Compound & Space group & Theory & Remark & Result \\
\hline
Mo4Ti2Si5 & Ibam & r2SCAN meta-GGA & - & volume of the conventional unit cell (44 atoms) 635.4 Å³ \\
Re4Te3Se5 & P1 & r²SCAN+rVV10 & - & volume of the conventional unit cell 277.2 Å³; number of formula units Z 1; volume per atom 23.10 Å³ \\
NiCoO2 & P2/m & rigid-ion Morse (force field) & doubtful & volume of the conventional unit cell (Z = 1) 37.44 Å³ \\
Y2CaSe4 & P2/m & DFT (PBEsol) & - & volume of the conventional unit cell (Z = 1) 191.9 Å³ \\
CaH12O6Br2 & P321 & DFT (PBEsol) & - & volume of the conventional unit cell 217.4 Å³; number of formula units Z 1 \\
ZnAgPt2Sc4 & R-3m & DFT (PBEsol) & - & volume of the conventional unit cell (hexagonal axes, Z = 3) 428.2 Å³; volume per atom 17.84 Å³ \\
YAlI6 & Fdd2 & r²SCAN+rVV10 & - & volume of the conventional unit cell 2500 Å³; number of atoms in the cell 64 \\
Cd2Ge2As3P & C2 & PET-MAD-S 1.6 (machine-learned potential) & - & volume of the conventional unit cell 392.4 Å³; number of formula units Z 2; volume per atom 24.52 Å³ \\
Ta2FePtSn2 & P-4m2 & r2SCAN meta-GGA & - & volume of the conventional unit cell 112.8 Å³; number of atoms in the cell 6 \\
TiZrHfS2Se4 & P-1 & rVV10 & - & volume of the conventional unit cell 429.9 Å³; number of formula units Z 2 \\
GaLi3GeO5 & Pna21 & r2SCAN meta-GGA & - & volume of the conventional unit cell (40 atoms) 424.0 Å³ \\
HgNa4P2 & R-3m & r2SCAN meta-GGA & - & volume of the conventional unit cell (hexagonal axes, 21 atoms) 544.2 Å³ \\
titanium aluminide & Cmmm & DFT (PBEsol) & doubtful: it relaxed to a cell whose proportions differ from the given one's by over 8% & volume of the conventional unit cell (Z = 2) 63.07 Å³; volume per atom 15.77 Å³ \\
InRu2Al3 & P4/mmm & DFT (PBEsol) & - & volume of the conventional unit cell 90.55 Å³; number of formula units Z 1 \\
Au7Hg & P-6m2 & r2SCAN meta-GGA & - & volume of the conventional unit cell 143.5 Å³; number of atoms in the cell 8; volume per atom 17.94 Å³ \\
AlZr2Sb2 & P1 & r²SCAN+rVV10 & - & volume of the conventional unit cell (80 atoms) 1733 Å³ \\
ZnGa2SiN4 & I-42m & r2SCAN meta-GGA & - & volume of the conventional unit cell 172.5 Å³; number of atoms in the cell 16 \\
zirconium germanate & I41/a & PET-OMAD-S (machine-learned potential) & - & volume of the conventional unit cell (Z = 4) 249.3 Å³ \\
NbMo3N4 & C2/m & PET-MAD-S 1.6 (machine-learned potential) & - & volume of the conventional unit cell 327.1 Å³; number of atoms in the cell 32 \\
TiHfMg4O8 & P2221 & SevenNet-0 (machine-learned potential) & - & volume of the conventional unit cell 322.6 Å³; number of atoms in the cell 28 \\
In3Ga3P2Sb4 & Cm & DFT (PBEsol) & - & volume of the conventional unit cell 680.0 Å³; number of atoms in the cell 24 \\
Si5C3Ge2 & Imm2 & OFR2 & doubtful: it relaxed to a cell whose proportions differ from the given one's by over 8% & volume of the conventional unit cell 275.7 Å³; number of atoms in the cell 20 \\
Al2PSb & I-42d & HSE06 hybrid DFT & - & volume of the conventional unit cell 391.7 Å³; number of formula units Z 4 \\
Sn4SeSO6 & R3m & r2SCAN meta-GGA & - & volume of the conventional unit cell (hexagonal axes, 36 atoms) 605.9 Å³; volume per atom 16.83 Å³ \\
AlB2-type TaB2 & P6/mmm & DFT (PBEsol) & - & volume of the conventional unit cell 27.09 Å³; number of formula units Z 1 \\
ZnGeF6 & P-31c & SevenNet-0 (machine-learned potential) & - & volume of the conventional unit cell (16 atoms) 199.8 Å³; volume per atom 12.49 Å³ \\
Bi2Li2O2SSe & P4mm & r²SCAN+rVV10 & - & volume of the conventional unit cell (Z = 1) 134.9 Å³; volume per atom 16.86 Å³ \\
Hf2BaKO6 & Fm-3m & GAM & - & volume of the conventional unit cell 590.3 Å³; number of atoms in the cell 40 \\
silver iodide & P3121 & r²SCAN+rVV10 & - & volume of the conventional unit cell (6 atoms) 183.5 Å³ \\
Pr2Zr2O5S2 & I4/mmm & r2SCAN meta-GGA & - & volume of the conventional unit cell (Z = 2) 385.8 Å³ \\
AlGa2As3 & Imm2 & r²SCAN+D3(BJ)-ATM & - & volume of the conventional unit cell 270.6 Å³; number of atoms in the cell 12; volume per atom 22.55 Å³ \\
Cs3Te22 & I4/m & r²SCAN+rVV10 & - & volume of the conventional unit cell 1870 Å³; number of atoms in the cell 50 \\